{"formula": "triclinic CaLaFeWO6", "sg": "#1", "xc": "r2SCAN+U and HSE06", "remark": "signs depend on the cell's orientation", "d11 [pC/N]": 0.9, "d12 [pC/N]": -1.5, "d13 [pC/N]": -0.4, "d14 [pC/N]": -1.8, "d15 [pC/N]": 1.6, "d16 [pC/N]": -0.6}
{"formula": "monoclinic CuGe2P3", "sg": "#9", "xc": "r2SCAN meta-GGA", "remark": "signs depend on the cell's orientation", "d11 [pC/N]": 0.5, "d12 [pC/N]": -0.8, "d13 [pC/N]": -0.1, "d15 [pC/N]": 2.1, "d24 [pC/N]": 2.0, "d26 [pC/N]": -1.7}
{"formula": "Tl3AsSe3", "sg": "R3m", "xc": "r2SCAN+rVV10 and r2SCAN", "remark": "signs depend on the cell's orientation", "d15 [pC/N]": 29.0, "d22 [pC/N]": -1.4, "d31 [pC/N]": -16.5, "d33 [pC/N]": 43.3}
{"formula": "ZrPtGe", "sg": "F-43m", "xc": "r2SCAN meta-GGA", "remark": "signs depend on the cell's orientation", "d14 [pC/N]": 5.4}
{"formula": "tetragonal Al2SbAs", "sg": "#115", "xc": "r2SCAN+rVV10 and r2SCAN", "remark": "signs depend on the cell's orientation", "d15 [pC/N]": -1.8, "d31 [pC/N]": -0.8}
{"formula": "orthorhombic YBO2Te", "sg": "#36", "xc": "r2SCAN meta-GGA", "remark": "signs depend on the cell's orientation", "d15 [pC/N]": 0.1, "d24 [pC/N]": 0.8, "d31 [pC/N]": 0.4, "d32 [pC/N]": -0.8, "d33 [pC/N]": -0.3}
{"formula": "triclinic FeTiO3", "sg": "#1", "xc": "r2SCAN+U and HSE06", "remark": "signs depend on the cell's orientation", "d11 [pC/N]": 1.0, "d12 [pC/N]": -0.8, "d13 [pC/N]": 0.4, "d14 [pC/N]": 1.5, "d15 [pC/N]": -2.5, "d16 [pC/N]": 1.3}
{"formula": "tetragonal Ca2GeSiN4", "sg": "#82", "xc": "r2SCAN meta-GGA", "remark": "signs depend on the cell's orientation", "d14 [pC/N]": 5.2, "d15 [pC/N]": 0.9, "d31 [pC/N]": 0.5, "d36 [pC/N]": 87.3}